DFT results

Crystal; Symmetry; System; Theory; Remark; Result
Br2Cl4K2W; I4/m, #87; niobium replacing tungsten, 1 in every 4 substituted; GGA-PBEsol; doubtful: the cells may be in different spin or electronic states, so their differences needn't come from the stated change; average DOS within approximately ±0.4 eV of the Fermi level 0.774 states/eV per atom
Ga3IrY2; P63/mmc, #194; -; TASK; -; average DOS within approximately ±0.4 eV of the Fermi level 0.312 states/eV per atom
Al9Nb2W; Fmmm, #69; -; GGA-PBEsol; -; "average DOS within approximately ±0.4 eV of the Fermi level 0.343 states/eV per atom; VRH shear modulus G 100.8 GPa; E_VRH 243.9 GPa; Hill-averaged Poisson ratio 0.210; longitudinal wave velocity of the polycrystalline aggregate 7.055 km s⁻¹; transverse sound velocity vt of the polycrystalline aggregate 4.272 km s⁻¹"
BC2V6; R-3, #148; -; HSE12s; -; average DOS within approximately ±0.4 eV of the Fermi level 0.471 states/eV per atom